DFT results

[DFT (r2SCAN)] KNa2ThF8 in I-4m2: site moments (F) = 0.13 μB